compound; space group; functional; result
PbBa2Te3; Immm; r²SCAN+rVV10; "Ba 5p orbital occupancy per atom 6.0; DOS-weighted average of E − E_VBM over occupied Ba 5p states -12.46 eV; Pb 6s orbital occupancy per atom 2.0; DOS-weighted average of E − E_VBM over occupied Pb 6s states -7.08 eV; Pb 6p orbital occupancy per atom 1.7; Te 5s orbital occupancy per atom 1.8"
C19H15NOS2; P2_1; r²SCAN+rVV10; "N 2p orbital occupancy per atom 3.5; DOS-weighted average of E − E_VBM over occupied N 2p states -5.89 eV; S 3p orbital occupancy per atom 3.9; DOS-weighted average of E − E_VBM over occupied S 3p states -2.68 eV"
CoZr2As; Amm2; r2SCAN; "As 4p orbital occupancy per atom 3.8; arsenic 4p band centre (filled states only, Fermi level at zero) -4.42 eV"
BP4S3Br3; P2_1/m; r²SCAN+rVV10; "B 2p orbital occupancy per atom 2.3; P 3p orbital occupancy per atom 3.1; S 3p orbital occupancy per atom 4.3; Br 4p orbital occupancy per atom 5.2; DOS-weighted average of E − E_VBM over occupied Br 4p states -1.93 eV"
C12H12BiI3N2; P-1; r²SCAN+rVV10; "Bi 6s orbital occupancy per atom 2.0; DOS-weighted average of E − E_VBM over occupied Bi 6s states -9.85 eV; Bi 6p orbital occupancy per atom 2.1; DOS-weighted average of E − E_VBM over occupied Bi 6p states -3.39 eV; I 5p orbital occupancy per atom 5.4; DOS-weighted average of E − E_VBM over occupied I 5p states -1.14 eV"
TiCuF6; C2/c; r²SCAN+U; "Cu 3d orbital occupancy per atom 9.0; DOS-weighted average of E − E_VBM over occupied Cu 3d states -2.74 eV; Ti 3d orbital occupancy per atom 1.7; DOS-weighted average of E − E_VBM over occupied Ti 3d states -3.81 eV; F 2p orbital occupancy per atom 5.6; DOS-weighted average of E − E_VBM over occupied F 2p states -2.78 eV"
NiLa2Si; Amm2; r2SCAN; "La 5d orbital occupancy per atom 2.3; lanthanum 5d band centre (filled states only, Fermi level at zero) -1.68 eV; La 4f orbital occupancy per atom 0.2; lanthanum 4f band centre (filled states only, Fermi level at zero) -1.26 eV; Ni 3d orbital occupancy per atom 8.9; nickel 3d band centre (filled states only, Fermi level at zero) -1.81 eV"
CoGdC2; Amm2; r2SCAN; "Gd 5d orbital occupancy per atom 2.0; gadolinium 5d band centre (filled states only, Fermi level at zero) -3.82 eV; Gd 4f orbital occupancy per atom 7.1; gadolinium 4f band centre (filled states only, Fermi level at zero) -4.85 eV; Co 3d orbital occupancy per atom 7.8; cobalt 3d band centre (filled states only, Fermi level at zero) -1.80 eV"
URbGeO5; C2/c; r²SCAN+U; "Ge 4s orbital occupancy per atom 0.6; DOS-weighted average of E − E_VBM over occupied Ge 4s states -7.67 eV; Ge 4p orbital occupancy per atom 0.9; DOS-weighted average of E − E_VBM over occupied Ge 4p states -4.39 eV; O 2p orbital occupancy per atom 4.8; DOS-weighted average of E − E_VBM over occupied O 2p states -2.70 eV"
Pd6TiTe; P4/mmm; r2SCAN; "Te 5p orbital occupancy per atom 4.0; tellurium 5p band centre (filled states only, Fermi level at zero) -4.83 eV"
CoAgPO4; I-4; r²SCAN+U; "Ag 4d orbital occupancy per atom 9.9; DOS-weighted average of E − E_VBM over occupied Ag 4d states -1.49 eV; Co 3d orbital occupancy per atom 7.2; DOS-weighted average of E − E_VBM over occupied Co 3d states -2.91 eV; P 3p orbital occupancy per atom 1.1; DOS-weighted average of E − E_VBM over occupied P 3p states -6.39 eV"
ErP5O14; Pnma; r2SCAN; "Er 5d orbital occupancy per atom 1.1; DOS-weighted average of E − E_VBM over occupied Er 5d states -3.70 eV; P 3p orbital occupancy per atom 1.1; DOS-weighted average of E − E_VBM over occupied P 3p states -5.91 eV; O 2p orbital occupancy per atom 5.0; DOS-weighted average of E − E_VBM over occupied O 2p states -3.00 eV"
VNiSe4; P2/m; r²SCAN+rVV10; "Ni 3d orbital occupancy per atom 8.6; nickel 3d band centre (filled states only, Fermi level at zero) -2.78 eV; V 3d orbital occupancy per atom 3.7; vanadium 3d band centre (filled states only, Fermi level at zero) -2.11 eV; Se 4p orbital occupancy per atom 4.4; selenium 4p band centre (filled states only, Fermi level at zero) -3.12 eV"
ZnScInSe3; P21/m; r²SCAN+rVV10; "Zn 3d orbital occupancy per atom 10; DOS-weighted average of E − E_VBM over occupied Zn 3d states -7.37 eV; Sc 3d orbital occupancy per atom 1.6; In 5s orbital occupancy per atom 1.9; DOS-weighted average of E − E_VBM over occupied In 5s states -3.25 eV; In 5p orbital occupancy per atom 1.0"
NaLiNH; Pnma; r2SCAN; "N 2p orbital occupancy per atom 4.7; DOS-weighted average of E − E_VBM over occupied N 2p states -1.62 eV; H 1s orbital occupancy per atom 0.3; DOS-weighted average of E − E_VBM over occupied H 1s states -4.40 eV"
Th2CBr3; C2/m; r²SCAN+rVV10; "Br 4p orbital occupancy per atom 5.3; DOS-weighted average of E − E_VBM over occupied Br 4p states -5.51 eV"
Ba5Sb2O2; P4/mmm; r²SCAN+rVV10; "O 2p orbital occupancy per atom 5.3; DOS-weighted average of E − E_VBM over occupied O 2p states -2.49 eV"
C11H9ClN2O4; P-1; r²SCAN+rVV10; "N 2p orbital occupancy per atom 2.0; DOS-weighted average of E − E_VBM over occupied N 2p states -8.44 eV; Cl 3p orbital occupancy per atom 5.0; DOS-weighted average of E − E_VBM over occupied Cl 3p states -4.02 eV"
Ga6CoLa2; Fm-3m; r2SCAN; "Ga 4s orbital occupancy per atom 1.1; gallium 4s band centre (filled states only, Fermi level at zero) -6.03 eV; Ga 4p orbital occupancy per atom 2.0; gallium 4p band centre (filled states only, Fermi level at zero) -2.94 eV"
Mo3U2Ge4; P2_1/c; r2SCAN; "Ge 4s orbital occupancy per atom 1.2; germanium 4s band centre (filled states only, Fermi level at zero) -9.24 eV; Ge 4p orbital occupancy per atom 2.6; germanium 4p band centre (filled states only, Fermi level at zero) -3.39 eV"
Rb2Pu3VO12; C2/m; r²SCAN+U; "V 3d orbital occupancy per atom 2.8; DOS-weighted average of E − E_VBM over occupied V 3d states -3.78 eV; O 2p orbital occupancy per atom 4.5; DOS-weighted average of E − E_VBM over occupied O 2p states -2.78 eV"
Cu2Ti3Nb(PO4)6; R3; r²SCAN+U; "Cu 3d orbital occupancy per atom 9.8; DOS-weighted average of E − E_VBM over occupied Cu 3d states -0.69 eV; Ti 3d orbital occupancy per atom 1.9; DOS-weighted average of E − E_VBM over occupied Ti 3d states -5.86 eV; Nb 4d orbital occupancy per atom 2.6; DOS-weighted average of E − E_VBM over occupied Nb 4d states -7.43 eV"
Ti2Ta2Pt; I4/mmm; r2SCAN; "Ti 3d orbital occupancy per atom 2.8; titanium 3d band centre (filled states only, Fermi level at zero) -1.71 eV; Ta 5d orbital occupancy per atom 4.1; tantalum 5d band centre (filled states only, Fermi level at zero) -1.70 eV; Pt 5d orbital occupancy per atom 8.9; platinum 5d band centre (filled states only, Fermi level at zero) -4.04 eV"
Zn8Ni4Hf; I4/mmm; r2SCAN; "Hf 5d orbital occupancy per atom 3.6; hafnium 5d band centre (filled states only, Fermi level at zero) -2.35 eV; Ni 3d orbital occupancy per atom 9.0; nickel 3d band centre (filled states only, Fermi level at zero) -1.87 eV; Zn 3d orbital occupancy per atom 10; zinc 3d band centre (filled states only, Fermi level at zero) -7.46 eV"
AgTlCsBr3; P2_1/m; r²SCAN+rVV10; "Cs 5p orbital occupancy per atom 6.0; DOS-weighted average of E − E_VBM over occupied Cs 5p states -7.12 eV; Tl 6s orbital occupancy per atom 2.0; DOS-weighted average of E − E_VBM over occupied Tl 6s states -3.36 eV; Tl 6p orbital occupancy per atom 0.8; Ag 4d orbital occupancy per atom 9.9"
Bi3Pd3La; P6_3/m; r²SCAN+rVV10; "Bi 6s orbital occupancy per atom 1.8; bismuth 6s band centre (filled states only, Fermi level at zero) -10.79 eV; Bi 6p orbital occupancy per atom 3.2; bismuth 6p band centre (filled states only, Fermi level at zero) -2.93 eV"
InNiLa4; P2_1/m; r2SCAN; "La 5d orbital occupancy per atom 2.3; lanthanum 5d band centre (filled states only, Fermi level at zero) -1.36 eV; La 4f orbital occupancy per atom 0.1; lanthanum 4f band centre (filled states only, Fermi level at zero) -1.15 eV; Ni 3d orbital occupancy per atom 8.8; nickel 3d band centre (filled states only, Fermi level at zero) -2.20 eV"
PbBiO2At; I4mm; r2SCAN; "Pb 6s orbital occupancy per atom 1.8; DOS-weighted average of E − E_VBM over occupied Pb 6s states -6.33 eV; Pb 6p orbital occupancy per atom 1.1; DOS-weighted average of E − E_VBM over occupied Pb 6p states -3.18 eV; Bi 6s orbital occupancy per atom 1.8; DOS-weighted average of E − E_VBM over occupied Bi 6s states -9.48 eV"
K2RbCsOBr2; I4mm; r²SCAN+rVV10; "O 2p orbital occupancy per atom 5.4; DOS-weighted average of E − E_VBM over occupied O 2p states -0.40 eV; Br 4p orbital occupancy per atom 5.7; DOS-weighted average of E − E_VBM over occupied Br 4p states -3.81 eV"
Sn(OH)Cl; C2/m; r²SCAN+rVV10; "Sn 5s orbital occupancy per atom 1.8; DOS-weighted average of E − E_VBM over occupied Sn 5s states -4.21 eV; Sn 5p orbital occupancy per atom 1.1; DOS-weighted average of E − E_VBM over occupied Sn 5p states -3.44 eV; O 2p orbital occupancy per atom 5.0; DOS-weighted average of E − E_VBM over occupied O 2p states -4.96 eV"
InBe2NaF8; C2/m; r2SCAN; "In 5s orbital occupancy per atom 0.4; DOS-weighted average of E − E_VBM over occupied In 5s states -5.69 eV; In 5p orbital occupancy per atom 0.5; DOS-weighted average of E − E_VBM over occupied In 5p states -4.00 eV; F 2p orbital occupancy per atom 5.6; DOS-weighted average of E − E_VBM over occupied F 2p states -2.35 eV"
RhSr3; Cmcm; r²SCAN+rVV10; "Rh 4d orbital occupancy per atom 9.1; rhodium 4d band centre (filled states only, Fermi level at zero) -1.57 eV"